r²SCAN+rVV10 predicts that Fr4IBr3 [Cmmm] has an EFG Vzz (I) of 0.70 ×10²¹ V/m², a (Vxx − Vyy)/Vzz at the I site of 0.85, an I quadrupolar coupling constant CQ (absolute value) of 11.6 MHz and a highest zero-field quadrupole resonance frequency of the I nuclei of 3.15 MHz.
r2SCAN gives Ce2TaReN6 [P21/c] a theoretical Eg of 0.0 eV.
r2SCAN predicts that MgIrGe [P4/nmm] has an Ir 5d projected DOS at the Fermi level (states/eV per Ir atom) of 0.40, a Ge 4s projected DOS at the Fermi level (states/eV per Ge atom) of 0.056 and a Ge 4p projected DOS at the Fermi level (states/eV per Ge atom) of 0.47.
r2SCAN predicts that Ag5Ga4Sn [C2/m] has a Bader volume averaged over Ag sites of 18.2 Å^3, a Bader volume averaged over Ga sites of 17.0 Å^3 and a Bader volume averaged over Sn sites of 23.0 Å^3.
PBEsol predicts that a Hf_Y center (site 3 of 3) in Mg4Y5Ag [P4/mmm] (1-in-20 replacement) has an electronic density of states near the Fermi level (within about 0.4 eV) of 1.033 states/eV per atom.
r²SCAN+rVV10 gives K3Sr2NpS6 [C2/m] a hull distance of 18 meV/atom, a cohesive energy of 4.39 eV atom⁻¹, a ρ_calc of 3.61 g/cc and a SOC-corrected formation energy of -1.891 eV atom⁻¹.
r2SCAN gives BaMg3In2 [C2/m] a cell volume per atom of 29 Å^3/atom.
r2SCAN predicts that double perovskite LiLa2ReO6 has a hull distance of 35 meV/atom, a cohesive energy of 6.26 eV atom⁻¹, a ρ_calc of 7.53 g/cc and a SOC-corrected formation energy of -2.855 eV atom⁻¹.
HSE06+BSE predicts that HfZrO4 [I41/a] has a binding energy Eb of the lowest-energy direct exciton of 0.369 eV, a first bright exciton energy EX of 5.689 eV and a BSE refractive index at 589 nm of 2.245.
r2SCAN gives Sr2IrInC [P4/mmm] a lightness (L*) of 81, an a* (CIELAB colour) of -2, a color parameter b* of 15 and a metric chroma C*ab of 15.
HSE06 with spin–orbit coupling predicts that electrons in KYHP3O10 [P-1] has a maximum power factor per unit relaxation time (PF/τ) at 300 K of 3.0 ×10¹⁰ W/(m K² s), a maximum power factor per unit relaxation time (PF/τ) at 600 K of 8.3 ×10¹⁰ W/(m K² s) and a maximum power factor per unit relaxation time (PF/τ) at 900 K of 15 ×10¹⁰ W/(m K² s).
r²SCAN+rVV10 gives an antimony(0001) (R-3m)/magnesium titanate (0001) (R-3) junction a minimum atom–atom distance between film and substrate of 3.11 angstrom and an interface dipole of 0.0119 eV.
SevenNet-0 (machine-learned potential) predicts that Sc2Ni2Zn [Immm] (at 6 GPa) has a cell volume per atom of 15 Å^3/atom.
r2SCAN predicts that the (11-20) surface of AlSb [P63mc] has a γ_surf of 0.6 J/m2.
r²SCAN+U predicts that delafossite AgFeO2 [R-3m] has a ρ_calc of 6.51 g/cc and a decomposition energy (negative if stable) of -30 meV/atom. Experimentally, it has a density of 6.39 g/cm³ (delafossite, single crystal, Berman balance in toluene).
r2SCAN predicts that BaIrP [P213] has a σ_abs/V for a small spherical nanoparticle in water at λ = 400–700 nm of 14 μm²/μm³ and a σ_abs/V for a small spherical nanoparticle in water at λ = 700–1350 nm of 6.7 μm²/μm³.